formula & space group & functional & remark & result \\
\hline
monoclinic Ag1 F5 K1 & P2$_{1}$, #4 & r2SCAN & - & unit cell volume 208.2 Å³; number of formula units Z 2; volume per atom 14.87 Å³ \\
tetragonal B1 C1 Fe2 La4 Zn2 & I4/mmm, #139 & PBEsol & - & volume of the unit cell 416.8 Å³; number of formula units Z 2; volume per atom 20.84 Å³ \\
orthorhombic Ba1 O6 Ru2 Sr1 & Imm2, #44 & LDA & - & unit cell volume 237.8 Å³; number of formula units Z 2 \\
tetragonal C1 Hf3 N2 & I4/mmm, #139 & MACE-MPA-0 (machine-learned potential) & - & cell volume V 141.9 Å³; number of formula units Z 2 \\
L12 LiAl$_{3}$ & - & optB86b-vdW & - & unit cell volume 64.92 Å³; number of formula units Z 1; volume per atom 16.23 Å³ \\
rhombohedral Bi3 I1 Te1 & R3m, #160 & rev-vdW-DF2 & - & unit cell volume (hexagonal axes, 15 atoms) 564.6 Å³ \\
3R-silver indium oxide & - & AM05 & - & cell volume (hexagonal axes, 12 atoms) 180.2 Å³ \\
trigonal S4 V1 W1 & P$\bar{3}$m1, #164 & PBE+D3(BJ) & - & unit cell volume 203.3 Å³; number of atoms in the cell 12; volume per atom 16.95 Å³ \\
hexagonal Au1 Cd1 & P$\bar{6}$m2, #187 & PET-MAD-S 1.6 (machine-learned potential) & doubtful: it relaxed to a cell whose proportions differ from the given one's by over 8% & cell volume V 38.59 Å³; number of formula units Z 1 \\
rhombohedral S1 Se3 Sn2 Zn2 & R3m, #160 & r2SCAN & - & cell volume V (hexagonal axes) 688.5 Å³; number of formula units Z 3; volume per atom 28.69 Å³ \\
orthorhombic Al1 Li1 O4 Ti1 & Pnma, #62 & r²SCANh & - & unit cell volume 255.6 Å³; number of formula units Z 4 \\
monoclinic selenium monosulfide & C2, #5 & r2SCAN & - & cell volume (24 atoms) 679.0 Å³; volume per atom 28.29 Å³ \\
orthorhombic Cu1 Pd1 Sc1 & Cmcm, #63 & MACE-MPA-0 (machine-learned potential) & - & volume of the unit cell (12 atoms) 200.1 Å³; volume per atom 16.68 Å³ \\
Zr2NbCN2 & I4mm & r2SCAN & - & conventional cell volume 143.0 Å³; number of atoms in the cell 12 \\
CaBeC & Pnma & r²SCAN+rVV10 & - & cell volume V 164.8 Å³; number of atoms in the cell 12 \\
NaAg2 & Fd-3m & revPBE+D3(BJ) & - & unit cell volume 476.6 Å³; number of atoms in the cell 24; volume per atom 19.86 Å³ \\
β-Zr$_{2}$N$_{2}$S & - & LDA & - & unit cell volume (10 atoms) 139.4 Å³ \\
chalcostibite copper antimony disulfide & - & PW91 & - & volume of the conventional unit cell 347.2 Å³; number of formula units Z 4 \\
orthorhombic Au1 In1 O1 & Cmme, #67 & PBEsol & - & cell volume (Z = 4) 236.4 Å³ \\
monoclinic sodium cuprate(III) & P2$_{1}$/c, #14 & r²SCAN+U & - & volume of the unit cell (16 atoms) 175.4 Å³; volume per atom 10.96 Å³ \\
rhombohedral cesium hexafluoroosmate(V) & R$\bar{3}$m, #166 & LDA & - & conventional cell volume (hexagonal axes, 24 atoms) 393.0 Å³; volume per atom 16.38 Å³ \\
monoclinic As3 Sc1 W1 & P2$_{1}$/m, #11 & r²SCAN+rVV10 & - & cell volume (10 atoms) 180.8 Å³; volume per atom 18.08 Å³ \\
C4H8N2S2 & C2/c & rev-vdW-DF2 & - & volume of the unit cell 604.5 Å³; number of atoms in the cell 64; volume per atom 9.446 Å³ \\
Hg7SeSTe5 & Cm & SCAN & - & unit cell volume (28 atoms) 898.7 Å³ \\
rhombohedral Fe1 Li1 O4 Si1 & R3, #146 & r²SCAN+U & - & unit cell volume (hexagonal axes) 1509 Å³; number of atoms in the cell 126 \\
ZrTi2N3 & Cmmm & PET-OMat-S (machine-learned potential) & - & unit cell volume 254.4 Å³; number of formula units Z 4 \\
orthorhombic Cs1 Fe1 O4 P1 & Pna2$_{1}$, #33 & PBE+U & - & volume of the unit cell (28 atoms) 505.7 Å³ \\
MnSe2O6 & P21/c & PBE & - & unit cell volume (Z = 2) 262.3 Å³; volume per atom 14.57 Å³ \\
monoclinic rubidium tetracyanoplatinate & P2$_{1}$/c, #14 & r²SCAN+rVV10 & - & unit-cell volume 436.3 Å³; number of atoms in the cell 22 \\
Pb2MnTeO6 & Fm-3m & r2SCAN & - & unit cell volume 528.0 Å³; number of atoms in the cell 40; volume per atom 13.20 Å³ \\
Ge2ZrHfO6 & P4/mmm & PBE & - & unit cell volume (10 atoms) 139.8 Å³ \\
trigonal ordered MoS$_{0.5}$Te$_{1.5}$ & P$\bar{3}$m1, #164 & BEEF-vdW & - & volume of the unit cell 298.6 Å³; number of atoms in the cell 12; volume per atom 24.88 Å³ \\